DFT-r2SCAN run on Y₃Si₅ in contact with Si (001), with segregated La finished: interface energy = 0.51 J/m²
r2SCAN+U run on chromium niobium molybdenum oxide (CrNbMoO₆) (#15) finished: other spins edge below the valence band top = 1.70 eV, other spins edge above the conduction band bottom = 0.70 eV
r2SCAN+rVV10 run on sodium silver chloride (NaAg₃Cl₄) (#121) finished: mean electron mass = 0.33 electron masses
SevenNet-l3i5 (machine-learned potential) run on ordered In₀.₇₅Ga₀.₂₅Sb₀.₂₅P₀.₂₅As₀.₅ (#8) finished: shear modulus (Hill average) = 21.41 GPa, Young's modulus (Hill average) = 55.71 GPa, highest zone-centre vibration of the computed cell = 299.8 cm⁻¹, energy of mixing from In3GaP2As2 and In3GaSb2As2 in the Cm structure = 18.72 meV/atom, Poisson's ratio (Hill average) = 0.301, Vickers hardness (empirical estimate) = 3.233 GPa